Calculated properties

Compound  Symmetry  Method  D(EF) [per eV per atom]
LaY2Se4  Cmcm, orthorhombic  r2SCAN+rVV10  0.29
Zr9O2N4  P-3c1  r²SCAN  0.37
NiAuSe2  P63/mmc  r²SCAN  0.30
CaIn2Ga4  Cmcm  r²SCAN  0.28
Co4NiRh2Pt2  C2/m, monoclinic  r²SCAN  0.74
Ca3Pd2Au  Cmmm  r²SCAN  0.28
Au5In4  C2/m, monoclinic  r²SCAN  0.27
Ba6Au2Al  Immm  r²SCAN  0.77
V14Al  P42/mnm, tetragonal  r²SCAN  1.01
Sc2Mg3Pd4  P-3m1, trigonal  r²SCAN  0.54
Sr6Rh2Pt  P-31m, trigonal  r²SCAN  0.45
ScMg2  I4/mmm, tetragonal  r²SCAN  0.72